Calculated properties

We ran HISS+SOC on cubic RuAu₃ [Pm-3m] and found that its lowest q = 0 optical phonon frequency ν_opt (minus sign if imaginary) is 92.03 cm-1.
When perovskite-type Mn₄C is calculated with PBEsol (remark: doubtful), the lowest q = 0 optical phonon frequency ν_opt (minus sign if imaginary) is 167.9 cm-1.
When B4N2PAs [P3m1] is calculated with PET-MAD-S 1.6 (machine-learned potential), the lowest q = 0 optical phonon frequency ν_opt (minus sign if imaginary) is 139.5 cm-1.
When rhombohedral Sc₂GeS₄ [R-3m] is calculated with HSE06+D3(BJ), the lowest q = 0 optical phonon frequency ν_opt (minus sign if imaginary) is -50.60 cm-1.
When Fr2AgGaF6 [Fm-3m] (-1.5% biaxial strain in the (111) plane) is calculated with PET-MAD-S 1.6 (machine-learned potential), the lowest q = 0 optical phonon frequency ν_opt (minus sign if imaginary) is 66.57 cm-1.
When cubic Be₄IrTl [F-43m] is calculated with PBEsol, the lowest q = 0 optical phonon frequency ν_opt (minus sign if imaginary) is 135.5 cm-1.
When Co3N [P-6m2] is calculated with r²SCAN, the lowest q = 0 optical phonon frequency ν_opt (minus sign if imaginary) is -283.1 cm-1.
When tetragonal Ag₂HgPbTe₄ [I-42m] is calculated with LDA, the lowest q = 0 optical phonon frequency ν_opt (minus sign if imaginary) is 26.48 cm-1.